Simulation summary

RbOH·H2O (space group P2_1/c) / r2SCAN shifted to the HSE06 gap / lowest photon energy with direct absorption coefficient α_dir ≥ 1 μm⁻¹: 6.42 eV / computed absorption edge offset above E_g: 0.37 eV / lowest photon energy with direct absorption coefficient α_dir ≥ 10 μm⁻¹: 7.55 eV / direct absorption coefficient at 589 nm: 0.00 per μm / limiting efficiency of a 0.5-micrometre-thick solar cell based on the direct absorption spectrum: 0.0 %
rubidium thallium gallium bromide (Rb2Tl3GaBr6) (space group C2/m) / r2SCAN+rVV10 shifted to the HSE06 gap / lowest photon energy with direct absorption coefficient α_dir ≥ 1 μm⁻¹: 3.29 eV / computed absorption edge offset above E_g: 0.04 eV / lowest photon energy with direct absorption coefficient α_dir ≥ 10 μm⁻¹: 4.00 eV / direct absorption coefficient at 589 nm: 0.00 per μm / limiting efficiency of a 0.5-micrometre-thick solar cell based on the direct absorption spectrum: 2.2 %
KDy2Cl7 (space group P21/c) / r2SCAN+rVV10 shifted to the HSE06 gap (remark: 4f levels left out) / lowest photon energy with direct absorption coefficient α_dir ≥ 1 μm⁻¹: 6.00 eV / computed absorption edge offset above E_g: 0.15 eV / lowest photon energy with direct absorption coefficient α_dir ≥ 10 μm⁻¹: 6.50 eV / direct absorption coefficient at 589 nm: 0.00 per μm / limiting efficiency of a 0.5-micrometre-thick solar cell based on the direct absorption spectrum: 0.0 %
Pu2P3N7 (space group P2_12_12) / r2SCAN shifted to the HSE06 gap / lowest photon energy with direct absorption coefficient α_dir ≥ 1 μm⁻¹: 2.84 eV / computed absorption edge offset above E_g: 0.14 eV / lowest photon energy with direct absorption coefficient α_dir ≥ 10 μm⁻¹: 2.92 eV / direct absorption coefficient at 589 nm: 0.00 per μm / limiting efficiency of a 0.5-micrometre-thick solar cell based on the direct absorption spectrum: 6.3 %
carbon nitride imide (C2HN3) / r2SCAN shifted to the HSE06 gap / lowest photon energy with direct absorption coefficient α_dir ≥ 1 μm⁻¹: 7.31 eV / computed absorption edge offset above E_g: 1.21 eV / lowest photon energy with direct absorption coefficient α_dir ≥ 10 μm⁻¹: 7.65 eV / direct absorption coefficient at 589 nm: 0.00 per μm / limiting efficiency of a 0.5-micrometre-thick solar cell based on the direct absorption spectrum: 0.0 %
CuH10C10P2O2I (space group C2) / r2SCAN+rVV10 shifted to the HSE06 gap / lowest photon energy with direct absorption coefficient α_dir ≥ 1 μm⁻¹: 3.45 eV / computed absorption edge offset above E_g: 0.44 eV / lowest photon energy with direct absorption coefficient α_dir ≥ 10 μm⁻¹: 3.58 eV / direct absorption coefficient at 589 nm: 0.00 per μm / limiting efficiency of a 0.5-micrometre-thick solar cell based on the direct absorption spectrum: 1.2 %
KBe2H5 (space group C2) / r2SCAN shifted to the HSE06 gap / lowest photon energy with direct absorption coefficient α_dir ≥ 1 μm⁻¹: 6.63 eV / computed absorption edge offset above E_g: 0.81 eV / lowest photon energy with direct absorption coefficient α_dir ≥ 10 μm⁻¹: 7.02 eV / direct absorption coefficient at 589 nm: 0.00 per μm / limiting efficiency of a 0.5-micrometre-thick solar cell based on the direct absorption spectrum: 0.0 %
zinc citrate dihydrate (space group P-1) / r2SCAN+rVV10 shifted to the HSE06 gap / lowest photon energy with direct absorption coefficient α_dir ≥ 1 μm⁻¹: 6.60 eV / computed absorption edge offset above E_g: 0.08 eV / lowest photon energy with direct absorption coefficient α_dir ≥ 10 μm⁻¹: 7.48 eV / direct absorption coefficient at 589 nm: 0.00 per μm / limiting efficiency of a 0.5-micrometre-thick solar cell based on the direct absorption spectrum: 0.0 %
Rb2PdBrCl3 (space group Amm2) / r2SCAN+rVV10 shifted to the HSE06 gap / lowest photon energy with direct absorption coefficient α_dir ≥ 1 μm⁻¹: 4.11 eV / computed absorption edge offset above E_g: 1.19 eV / lowest photon energy with direct absorption coefficient α_dir ≥ 10 μm⁻¹: 4.29 eV / direct absorption coefficient at 589 nm: 0.00 per μm / limiting efficiency of a 0.5-micrometre-thick solar cell based on the direct absorption spectrum: 0.6 %
actinium silver chloride (AcAgCl4) (space group C2/m) / r2SCAN+rVV10 shifted to the HSE06 gap / lowest photon energy with direct absorption coefficient α_dir ≥ 1 μm⁻¹: 5.09 eV / computed absorption edge offset above E_g: 0.96 eV / lowest photon energy with direct absorption coefficient α_dir ≥ 10 μm⁻¹: 6.32 eV / direct absorption coefficient at 589 nm: 0.00 per μm / limiting efficiency of a 0.5-micrometre-thick solar cell based on the direct absorption spectrum: 0.0 %
La2TeS2 (space group P-3m1) / r2SCAN+rVV10 shifted to the HSE06 gap / lowest photon energy with direct absorption coefficient α_dir ≥ 1 μm⁻¹: 3.24 eV / computed absorption edge offset above E_g: 0.63 eV / lowest photon energy with direct absorption coefficient α_dir ≥ 10 μm⁻¹: 3.52 eV / direct absorption coefficient at 589 nm: 0.00 per μm / limiting efficiency of a 0.5-micrometre-thick solar cell based on the direct absorption spectrum: 2.1 %
chromium zirconium oxide (Cr2ZrO8) (space group P-3m1) / r2SCAN+rVV10 shifted to the HSE06 gap / lowest photon energy with direct absorption coefficient α_dir ≥ 1 μm⁻¹: 3.46 eV / computed absorption edge offset above E_g: 0.13 eV / lowest photon energy with direct absorption coefficient α_dir ≥ 10 μm⁻¹: 3.74 eV / direct absorption coefficient at 589 nm: 0.00 per μm / limiting efficiency of a 0.5-micrometre-thick solar cell based on the direct absorption spectrum: 1.4 %